Simulation summary

With r2SCAN, we obtain for cubic IrFeZrHf in #216 a reflectance at 450 nm of 50 %, a reflectance at 550 nm of 47 %, a reflectance at 633 nm of 50 % and a reflectance at 650 nm of 51 %.
With r²SCAN+rVV10 with HSE06 band edges, we obtain for In on Cd's site in CsCdBr3 in P63/mmc (in the growth that favours it most) (remark: further charges may be stable) a defect formation energy with EF halfway between the VBM and CBM of 0.00 eV.
Calculations on anti-PbCl2-type Cs2Se with r²SCAN+rVV10 yield a hydrostatic pressure coefficient of the energy gap of 229 meV/GPa, a computed band gap volume deformation potential of -2.96 eV, a computed logarithmic volume derivative of the minimum direct bandgap of -3.99 eV and a bulk modulus B of 12.9 GPa.
With Stillinger-Weber (force field), we obtain for wurtzite CdTe in P63mc (at 8 GPa) a lowest zone-centre optic mode frequency (negative when imaginary) of 43.35 cm⁻¹.
Calculations on electrons in the conduction band of monoclinic BaSeO3 in #11 with r²SCAN with spin–orbit coupling yield a thermopower S with 1e+18 carriers/cm³ at 900 K of -760 uV/K, a thermopower S with 1e+19 carriers/cm³ at 900 K of -562 uV/K, a thermopower S with 1e+20 carriers/cm³ at 900 K of -365 uV/K and a thermopower S with 1e+21 carriers/cm³ at 900 K of -178 uV/K.
With r2SCAN, we obtain for tetragonal Au4ZrMg5 in #123 a total DOS at the Fermi energy calculated with SOC of 0.40 per eV per atom.
With r2SCAN, we obtain for monoclinic CrLiCsO4 in #14 a Cs phonon band center of 56 cm⁻¹, a Li phonon band center of 414 cm⁻¹, a Cr phonon band center of 446 cm⁻¹ and an O phonon band center of 421 cm⁻¹.
Calculations on tetragonal AuRh2La4 in #122 with r2SCAN yield a computed energy gap of 0.00 eV.
Calculations on orthorhombic Rh2CoRb2S4 in #69 with r2SCAN yield a per-atom electron population of the occupied S(3p) states of 4.6 and a centre of gravity of the occupied S 3p states with respect to the top of the valence band of -3.84 eV.
Calculations on interstitial H in Cu2SiS3 in Cmc21 with DD-RSH-CAM yield a (-/+) thermodynamic transition level above the valence band edge of 1.33 eV and a (-/+) thermodynamic transition level below the conduction band edge of 1.68 eV.
Calculations on monoclinic In3Tl2KBr6 in #12 with r²SCAN+rVV10 shifted to the HSE06 gap yield a computed blueshift of the absorption onset from the bandgap of 0.01 eV, an E_onset (direct absorption, α = 10/μm) of 2.97 eV, a direct contribution to the absorption coefficient at 589 nm of 0.00 per μm and a theoretical maximum power conversion efficiency of a 0.5 μm thick solar cell from direct absorption of 14.3 %.
Calculations on tetragonal Sn2Pt9Mg in #123 with r2SCAN yield an interband contribution to ε2 at 0.5 eV of 22, an interband contribution to ε2 at 0.75 eV of 28, an interband contribution to ε2 at 1 eV of 32, an interband contribution to ε2 at 1.25 eV of 34, an interband contribution to ε2 at 1.5 eV of 35 and an interband contribution to ε2 at 2 eV of 41.
Calculations on trigonal Sn2PtS5Se in #156 with HSE06+D3(BJ) yield a computed minimum direct band gap of 2.171 eV and a hole effective mass (harmonic mean over directions) of 1.169 m0.
Calculations on trigonal ScLiTeSe in #156 with HSE06 yield a computed minimum direct band gap of 2.36 eV, a computed band gap with SOC of 1.53 eV and a computed lowest direct bandgap including spin-orbit interaction of 2.06 eV.
Calculations on tetragonal InAuPd2 in #123 with WC yield a density of states N(E) averaged over approximately EF ± 0.2 eV of 0.178 states/eV per atom, an average vF of 6.119 10⁵ m/s, a Hill-averaged shear modulus GH of 59.93 GPa, a Young's modulus (Voigt–Reuss–Hill average) of 160.3 GPa, a single-crystal elastic constant C11 of 221.9 GPa and a single-crystal elastic constant C12 of 123.8 GPa.
With r2SCAN, we obtain for AuCu3-type UGe3 in Pm-3m a real part of the dielectric function at 633 nm of -6.0 and an imaginary part of the dielectric function at 633 nm of 32.